Simulation summary

Compound; Space group; Functional; Formation energy [eV per atom]
Ca2Ag5Au4; Fmmm; r2SCAN; -0.32
MgAg3; P63/mmc; r2SCAN; -0.13